According to r2SCAN, TlLaMo2O8 (P4/nnc) has a unit-cell volume (24 atoms) of 389.8 Å³ and a volume per atom of 16.24 Å³.
At the r2SCAN level, Mg2ZnAl2 (P4/mbm) shows a unit-cell volume of 191.5 Å³ and a number of atoms in the cell of 10.
According to r2SCAN, Pd3SnGeSb (Pnma) has a unit-cell volume of 452.4 Å³ and a number of atoms in the cell of 24.
According to r2SCAN, Ca6SnSiO2 (Fm-3m) has a unit-cell volume (40 atoms) of 868.0 Å³.
According to PBEsol, Li3In (Fm-3m) (remark: doubtful) has a unit-cell volume of 283.4 Å³, a number of formula units Z of 4 and a volume per atom of 17.71 Å³.
At the r2SCAN+rVV10 level, Cs2HfI4Br2 (C2/m) shows a unit-cell volume of 724.1 Å³, a number of atoms in the cell of 18 and a volume per atom of 40.23 Å³.
According to vdW-DF3-opt2, Zr5S8 (R-3m) has a unit-cell volume (hexagonal axes) of 802.6 Å³ and a number of atoms in the cell of 39.
According to r2SCAN, In2Al5As5P2 (R3m) has a unit-cell volume (hexagonal axes) of 993.8 Å³ and a number of formula units Z of 3.